Simulation summary

Crystal; Space group; Method; Result
Hf1 Si4 Ti2 W1; Pm; r2SCAN; "unit cell volume 119.9 Å³; number of atoms in the cell 8"
H3 Li2 Pd1; I4/mmm; r2SCAN; "unit cell volume 97.68 Å³; number of atoms in the cell 12"
KLiNb2O6; R3; r2SCAN; volume of the conventional unit cell (hexagonal axes, 30 atoms) 376.2 Å³
Hg1 K2 Se1; Fm-3m; vdW-DF2; "volume of the conventional unit cell 538.3 Å³; number of formula units Z 4"
AgSc2O2(PO4); P2/m; r2SCAN+rVV10; unit cell volume (80 atoms) 996.8 Å³
PbSnCl6; C2; optB88-vdW; "unit-cell volume 489.8 Å³; number of atoms in the cell 16"
Ni1 Pd1 Sb2 Sr1; P4/nmm; SevenNet-l3i5 (machine-learned potential); "conventional cell volume (Z = 2) 227.2 Å³; volume per atom 22.72 Å³"
Ir1 Ni1 Pd2 Si4; Pm; LDA; "volume of the conventional unit cell 108.6 Å³; number of formula units Z 1"
As2 Si1 Ta3 Zr3; P-62m; r2SCAN; conventional cell volume (Z = 1) 161.9 Å³
Br4 Cd1 F2 Zn2; I4/mmm; PBEsol; "conventional cell volume 439.1 Å³; number of formula units Z 2"
Hf4 Pt1 Rh1; P4/mmm; LAK; cell volume (Z = 1) 117.6 Å³
Be1 O3 Zn2; P21/c; r2SCAN; unit cell volume (Z = 4) 244.3 Å³
antimony tetroxide; Fm-3m; PBE; "unit-cell volume 150.7 Å³; number of atoms in the cell 12"
Cu1 In1 S3 Zr1; Cmcm; r2SCAN+rVV10; "conventional cell volume 493.2 Å³; number of formula units Z 4"
Ag1 Br9 Cs3 Mn2; P-3m1; r2SCAN+U+rVV10; "unit-cell volume 462.9 Å³; number of atoms in the cell 15"
gallium arsenide; P42/mnm; PBEsol; "unit cell volume 191.5 Å³; number of formula units Z 4"
B4 C4 Ca1 Zr1; P4/m; MACE-MPA-0 (machine-learned potential); "unit-cell volume 95.82 Å³; number of formula units Z 1"
tungsten trioxide; Pbcm; HSE06; "cell volume V (32 atoms) 443.8 Å³; volume per atom 13.87 Å³"
As1 Ge2 Mg2 Sb3; C2; PET-OMat-S+D3(BJ) (machine-learned potential); "volume of the unit cell 469.0 Å³; number of formula units Z 2"
Cd1 Pb5 S5 Se1; P3m1; r2SCAN; "cell volume V 311.6 Å³; number of atoms in the cell 12"
Mg3 S2 Se1; Immm; MACE-MPA-0 (machine-learned potential); "cell volume 224.9 Å³; number of atoms in the cell 12"
Ga1 Ir1 O6 Sr1; P312; r2SCAN; "cell volume V 122.8 Å³; number of formula units Z 1"
Cr1 Dy1 O6 Te1; P-31c; r2SCAN+U; "unit cell volume (Z = 2) 220.5 Å³; volume per atom 12.25 Å³"
As1 I1 Te1; P3m1; LDA; "volume of the conventional unit cell 91.41 Å³; number of atoms in the cell 3"